DFT results

Formula, Space group, Theory, B0 [GPa]
TiHf3S5Se3, "P3m1, No. 156", r²SCAN+rVV10, 37
MgH2Se2O8, "P21/c, No. 14", r2SCAN, 34
V2MoO8, "C2/m, No. 12", r²SCAN+rVV10, 174
CoPtF6, "R-3, No. 148", r²SCAN+U, 42
Ca2Pd2Bi, P4/mbm, PBEsol, 64
TaNbPdNi, "P4mm, No. 99", PET-OMat-S (machine-learned potential), 188
TaNiRhIr, "Pmmm, No. 47", r2SCAN, 285
Y2Ga6Al, P-3m1, r2SCAN, 81
Y6SnAs3S2, C2/m, r2SCAN, 78
Pd4AuB, "C2/m, No. 12", r2SCAN, 168
SrAu2Ga2, "P4/nmm, No. 129", r2SCAN, 78
AlVO4, "Cmcm, No. 63", r2SCAN, 122
FeCuSb2, P-3m1, r2SCAN, 83
In2PAs, P-4m2, PET-OMAD-S (machine-learned potential), 58
Cs3Cu8Se6, "C2/m, No. 12", r2SCAN, 38
TlReTcO8, P-1, r²SCAN+rVV10, 17